crystal; symmetry; system; theory; remark; result; measured
mercury gallium chloride Hg2GaCl5; P2/c; (012)-oriented surface; r2SCAN+rVV10; perhaps lowered by a distortion; γ_surf 0.23 J/m^2; -
Sr2Ca2SbAsO; I4mm; -; r2SCAN+rVV10; -; K0 54 GPa; -
SiO2; P1; -; TASK; -; "calculated largest energy gap near the Fermi level 8.711 eV; calculated E_LUMO − E_HOMO 8.711 eV"; SiO2 (phase not stated): band gap = 9.2 eV
SrAs2O6; P-31m; interstitial Sr, in the growth that favours it most; r2SCAN with HSE06 band edges; further charges may be stable; "charge-state +2 formation energy (EF at the VB maximum) -1.78 eV; charge-state +1 formation energy (EF at the VB maximum) 2.39 eV; charge-state 0 formation energy (EF at the VB maximum) 5.85 eV"; -
tungsten titanium molybdenum selenide W2TiMoSe8; Pmm2; neutral selenium vacancy (next to 2 Ti and 1 W), 24-atom cell, from the pure elements; PET-OMAD-S (machine-learned potential); doubtful: it includes the strain energy of another functional's geometry; E_form 2.45 eV; -
Zn3P2S8; P-4n2; Cu on Zn's site, site 2a at 0 0 0, in the growth that favours it most; r2SCAN with HSE06 band edges; further charges may be stable; formation energy with the Fermi level at midgap -0.30 eV; -
Sn2VReS8; Imm2; -; HSE06+D3(BJ); doubtful; calculated band-gap energy 0.37 eV; -
Cd5OS4; I-4m2; electrons; r2SCAN + spin-orbit coupling; -; "highest power factor normalised by the relaxation time at 300 K 1.5 ×10¹⁰ W/(m K² s); highest power factor normalised by the relaxation time at 600 K 4.0 ×10¹⁰ W/(m K² s); highest power factor normalised by the relaxation time at 900 K 7.1 ×10¹⁰ W/(m K² s)"; -
intermetallic RhIn2; P4/mmm; -; r2SCAN meta-GGA; -; volume 21.2 Å3/atom; -
Ba8Zn; Fmmm; -; r2SCAN meta-GGA; -; "Vzz(Zn) -2.78 ×10²¹ V/m²; asymmetry parameter η of the Zn EFG tensor 0.32; absolute value of eQV_zz/h at the zinc nucleus 8.20 MHz; position of the highest-frequency peak in the zinc NQR spectrum 2.41 MHz"; -
MgAuGa2; Cmcm; -; r2SCAN meta-GGA; -; "shear elastic modulus 28.1 GPa; modulus of elasticity in tension 76.0 GPa; Poisson's ratio 0.35; ρ 8.36 g/cm³; bulk modulus 85.4 GPa; universal anisotropy index A^U 2.4"; -
InO; I4/mmm; S on O's site, in the growth that favours it most; r2SCAN with HSE06 band edges; -; formation energy with the Fermi level at midgap 1.65 eV; -